Calculated properties

Formula	Symmetry	Method	Result
SnSi3O8	P2/m	SevenNet-0 (machine-learned potential)	cell volume 109.4 Å³; number of formula units Z 1
ZnLuAlSeTe3	P1	HSE	cell volume (Z = 1) 229.6 Å³
NaGaMo2O8	P-3m1	r²SCAN	cell volume (Z = 1) 172.8 Å³
W2Co2NiRh	C2	GGA-PBEsol	cell volume 150.2 Å³; number of atoms in the cell 12
Cu4SnPbTe6	Cm	HSE	cell volume (Z = 2) 706.7 Å³
LiPtGa2	Fm-3m	r²SCAN	cell volume (16 atoms) 227.4 Å³; volume per atom 14.21 Å³
Y2CrTe4	Fd-3m	GGA-PBE	cell volume 1917 Å³; number of formula units Z 8
Cu6SnWSeS7	R3m	r²SCAN	cell volume (hexagonal axes) 970.9 Å³; number of atoms in the cell 48; volume per atom 20.23 Å³
CsH2I3	P-1	r²SCAN+rVV10	cell volume 415.7 Å³; number of formula units Z 2
LuIn3O6	R3	r²SCAN	cell volume (hexagonal axes, 30 atoms) 389.7 Å³
MgCd2SSe2	Imm2	GGA-PBEsol	cell volume 314.2 Å³; number of atoms in the cell 12; volume per atom 26.18 Å³
Ag6GeO4I2	R3	r²SCAN	cell volume (hexagonal axes, Z = 3) 785.8 Å³
TiOCl2	P4/mmm	PET-OMat-S (machine-learned potential)	cell volume 88.01 Å³; number of formula units Z 1; volume per atom 22.00 Å³
CuAl2-type Zr2Ni	-	r²SCAN	cell volume (Z = 4) 219.7 Å³
Hf2ZrNb6Mo3	Cmmm	MACE-MPA-0 (machine-learned potential)	cell volume (24 atoms) 441.8 Å³; volume per atom 18.41 Å³
Pt2CuSi	Fmmm	PET-OMat-S (machine-learned potential)	cell volume 446.8 Å³; number of atoms in the cell 32
Sc3PS2	Immm	r²SCAN	cell volume 217.1 Å³; number of formula units Z 2
CaAs2O6	P-31m	r²SCAN+rVV10	cell volume (Z = 1) 102.3 Å³
HgGeSeTe	P4/mmm	GGA-PBEsol	cell volume 98.23 Å³; number of formula units Z 1; volume per atom 24.56 Å³
CdCoC2O6	R-3	GGA-PBE	cell volume (hexagonal axes, 30 atoms) 322.4 Å³; volume per atom 10.75 Å³
KPbCl5	I4mm	r²SCAN	cell volume (Z = 2) 818.9 Å³
CdI2-type SiS2	P-3m1	PET-OMat-S+D3(BJ) (machine-learned potential)	cell volume (3 atoms) 53.85 Å³; volume per atom 17.95 Å³
Ga2Ge7	Cmc21	r²SCAN	cell volume (Z = 8) 1634 Å³; volume per atom 22.69 Å³
Ta2SiC	Immm	HISS	cell volume 115.5 Å³; number of formula units Z 2
KNa2GdBr6	R3	r²SCAN+rVV10	cell volume (hexagonal axes) 972.0 Å³; number of atoms in the cell 30
Ga2NP	R3m	GGA-PBEsol	cell volume (hexagonal axes) 186.5 Å³; number of formula units Z 3; volume per atom 15.54 Å³
Ge3Si3C2	Pmm2	GGA-PBEsol	cell volume 125.9 Å³; number of atoms in the cell 8; volume per atom 15.74 Å³
ZnPdIn2Te4	I-42m	r²SCAN	cell volume (Z = 2) 510.6 Å³
Sr2FeSn2O7	P-421m	PBE+U	cell volume 422.9 Å³; number of formula units Z 2; volume per atom 17.62 Å³
Pd4CuAu	C2/m	BEEF-vdW	cell volume 188.9 Å³; number of formula units Z 2
Ge15Si3Se28S8	C2	HSEsol	cell volume 2797 Å³; number of atoms in the cell 108
BaPtAs2	Cmcm	r²SCAN+rVV10	cell volume (Z = 4) 370.6 Å³